orthorhombic Sr₂Ge
functional: r2SCAN
phonon entropy Sph(50 K): 22.8 J/(mol K)
phonon entropy Sph(100 K): 58.5 J/(mol K)
phonon entropy Sph(200 K): 105.3 J/(mol K)
phonon entropy Sph(298 K): 134.1 J/(mol K)
phonon entropy Sph(600 K): 185.7 J/(mol K)
phonon entropy Sph(1000 K): 223.8 J/(mol K)

monoclinic Cu₂CdGeTeSe₃ (space group Cm)
functional: r2SCAN+rVV10
phonon entropy Sph(50 K): 52.0 J/(mol K)
phonon entropy Sph(100 K): 128.0 J/(mol K)
phonon entropy Sph(200 K): 241.6 J/(mol K)
phonon entropy Sph(298 K): 316.0 J/(mol K)
phonon entropy Sph(600 K): 452.0 J/(mol K)
phonon entropy Sph(1000 K): 553.6 J/(mol K)